Computed values

formula; theory; remark; result
amorphous Si62B27Ba11 oxynitride with 19% N; r2SCAN with HSE06's shift; a learned potential made the glass; "computed Tauc gap 5.48 eV; refractive index at 633 nm 1.604"
a-Ge0.34Sb0.23Te0.22Se0.21; r2SCAN with HSE06's shift; "a learned potential made the glass; this method failed a lab check: Tauc gap, between like materials"; computed Tauc gap 0.354 eV
a-Al0.7Mg0.2Ti0.1O1.45; r2SCAN with HSE06's shift; a learned potential made the glass; "computed Tauc gap 4.536 eV; refractive index at 633 nm 1.737"
a-Te0.41Ge0.32Sb0.27; r2SCAN with HSE06's shift; "a learned potential made the glass; this method failed a lab check: Tauc gap, between like materials"; computed Tauc gap 0.408 eV
a-Te0.51Sb0.18Ge0.16P0.15; r2SCAN with HSE06's shift; "a learned potential made the glass; this method failed a lab check: Tauc gap, between like materials"; computed Tauc gap 0.569 eV
amorphous hafnium aluminum oxynitride (Hf0.58Al0.42O0.914N0.584); r2SCAN with HSE06's shift; a learned potential made the glass; "computed Tauc gap 3.781 eV; refractive index at 633 nm 2.224"
a-Hf0.56Ta0.34Ba0.1O2.07; r2SCAN with HSE06's shift; a learned potential made the glass; "computed Tauc gap 4.874 eV; refractive index at 633 nm 2.072"
a-Zn0.5Ga0.23Sn0.15W0.12O1.5; r2SCAN with HSE06's shift; a learned potential made the glass; "computed Tauc gap 3.345 eV; refractive index at 633 nm 2.008"
amorphous Si78Ca22 oxide; r2SCAN with HSE06's shift; a learned potential made the glass; "computed Tauc gap 6.897 eV; refractive index at 633 nm 1.542"
a-Si0.68P0.26Al0.06O2.1; r2SCAN with HSE06's shift; a learned potential made the glass; "computed Tauc gap 7.74 eV; refractive index at 633 nm 1.466"
a-Se0.82Ge0.13Sb0.05; r2SCAN with HSE06's shift; "a learned potential made the glass; this method failed a lab check: Tauc gap, between like materials"; computed Tauc gap 1.464 eV
a-Si0.86Al0.09P0.05Ox; r2SCAN with HSE06's shift; a learned potential made the glass; "computed Tauc gap 7.428 eV; refractive index at 633 nm 1.477"
amorphous Hf61Si23Al16 oxide; r2SCAN with HSE06's shift; a learned potential made the glass; "computed Tauc gap 5.796 eV; refractive index at 633 nm 1.906"
amorphous Hf94Si6 oxynitride with 40% N; r2SCAN with HSE06's shift; a learned potential made the glass; "computed Tauc gap 3.455 eV; refractive index at 633 nm 2.369"
a-Hf0.49Sc0.24Ta0.19Mg0.08O1.9; r2SCAN with HSE06's shift; a learned potential made the glass; "computed Tauc gap 5.068 eV; refractive index at 633 nm 2.080"
a-Te0.42Sb0.33Se0.25; r2SCAN with HSE06's shift; "a learned potential made the glass; this method failed a lab check: Tauc gap, between like materials"; computed Tauc gap 0.762 eV